Simulation summary

formula & space group & theory & result \\
\hline
CeLaO$_{2}$Te & I4mm & r2SCAN meta-GGA & energy of formation -3.26 eV/atom \\
BiHgBaK & F-43m & MN15-L & hole mass (harmonic mean over directions) 0.439 m_e \\